Calculations on Ba2CdAs2 in Cmc21, orthorhombic with r2SCAN with spin–orbit coupling (remark: The undoped crystal's own electrons and holes change the coefficient by 10 μV/K or more up to 10¹⁸ per cm³ at 900 K, and the second set's often at heavier doping and lower temperature too. Those values hang on the gap, and on giving electrons and holes the same relaxation time. r2SCAN usually makes a gap too narrow. HSE06 gives these bands a gap of 1.03 eV) yield a number density of carriers of each sign without doping at 600 K of 8.1e+15 per cm³ and a number density of carriers of each sign without doping at 900 K of 2.4e+17 per cm³.